DFT (r2SCAN) run on Sr2GaSbO6 (space group P21/c) finished: quadrupole coupling size (Ga) = 1.83 MHz, highest NQR line (Ga) = 1.02 MHz, field gradient Vzz (Sb) = 0.39 ×10²¹ V/m², field gradient's asymmetry (Sb) = 0.51, quadrupole coupling size (Sb) = 5.08 MHz, highest NQR line (Sb) = 1.46 MHz
r2SCAN+rVV10 run on Sn2InMnS5 (space group No. 4) finished: quadrupole coupling size (In) = 82.9 MHz, highest NQR line (In) = 13.4 MHz
r2SCAN+U run on Cr2CeCsO8 (space group No. 12) finished: quadrupole coupling size (Cr) = 4.99 MHz, highest NQR line (Cr) = 2.63 MHz
r2SCAN+rVV10 run on C24H18Cl2N2PdS2 (space group No. 2) finished: quadrupole coupling size (S) = 28.1 MHz, highest NQR line (S) = 15.1 MHz, field gradient Vzz (Cl) = 17.6 ×10²¹ V/m², field gradient's asymmetry (Cl) = 0.21, quadrupole coupling size (Cl) = 34.7 MHz, highest NQR line (Cl) = 17.5 MHz